First-principles data

compound, symmetry, functional, remark, result
Ni3N, P6322, DFT-PBEsol, -, unit cell volume 75.88 Å³; number of formula units Z 2
hexagonal FeB2 (iron diboride), P63/mmc, PET-MAD-S 1.6 (machine-learned potential), -, unit cell volume (6 atoms) 45.39 Å³
antifluorite potassium selenide, -, DFT-PBEsol, -, unit cell volume (Z = 4) 442.3 Å³; volume per atom 36.86 Å³
orthorhombic Ba2CuAsBi, Cmc21, MACE-MPA-0 (machine-learned potential), -, unit cell volume (20 atoms) 693.4 Å³
C24H16S2, P21/c, r2SCAN+D3(BJ), doubtful: the cell isn't fully relaxed, unit cell volume 805.3 Å³; number of atoms in the cell 84
Ru3Si, P21/m, DFT (r2SCAN), -, unit cell volume (80 atoms) 1041 Å³
orthorhombic Na2SiS3, Cmc21, MACE-MPA-0 (machine-learned potential), -, unit cell volume (24 atoms) 588.9 Å³
In2Ga2STe5, Cm, DFT (r2SCAN), -, unit cell volume 660.2 Å³; number of atoms in the cell 20; volume per atom 33.01 Å³
rhombohedral Zr2AgAl3, R-3m, DFT-PBEsol, -, unit cell volume (hexagonal axes) 315.2 Å³; number of atoms in the cell 18
Ca2Mn3FeC4, C2, DFT-PBEsol, -, unit cell volume (20 atoms) 223.4 Å³
trigonal Co6Pd, P-3m1, PET-OMat-S (machine-learned potential), -, unit cell volume 162.4 Å³; number of formula units Z 2
orthorhombic SrEuMg2Bi4, Cmcm, MACE-MPA-0 (machine-learned potential), -, unit cell volume 1020 Å³; number of formula units Z 4
rhombohedral ZnIn2SnO6, R3, r2SCAN+rVV10, -, unit cell volume (hexagonal axes) 357.6 Å³; number of formula units Z 3; volume per atom 11.92 Å³
Ruddlesden-Popper barium orthoplumbate, -, DFT-PBE, -, unit cell volume 264.2 Å³; number of atoms in the cell 14
Ca2Al6O11, Pnnm, PBE0, -, unit cell volume 863.4 Å³; number of atoms in the cell 76; volume per atom 11.36 Å³
CrMg3, I4/mmm, HISS, -, unit cell volume (16 atoms) 343.6 Å³
tetragonal KLiTe, P4/nmm, PET-OMat-S (machine-learned potential), -, unit cell volume 182.6 Å³; number of formula units Z 2
tetragonal RhPd, I41/amd, DFT-PBEsol, -, unit cell volume (8 atoms) 111.9 Å³
orthorhombic Nb6Pd3Au, Amm2, r2SCAN+SOC, -, unit cell volume (20 atoms) 340.0 Å³
cubic Ga4SbP3, P-43m, GFN1-xTB (tight binding), -, unit cell volume 191.4 Å³; number of formula units Z 1
tetragonal LaY3Ag2, P4/mmm, DFT-PBEsol, -, unit cell volume (6 atoms) 157.7 Å³; volume per atom 26.28 Å³
alpha-As2Te3, C2/m, DFT (r2SCAN), -, unit cell volume 616.0 Å³; number of formula units Z 4
trigonal CsRbSn2P2, P3m1, DFT (r2SCAN), -, unit cell volume (6 atoms) 196.0 Å³
hcp tantalum, -, PET-OMAD-S (machine-learned potential), -, unit cell volume (2 atoms) 36.29 Å³; volume per atom 18.15 Å³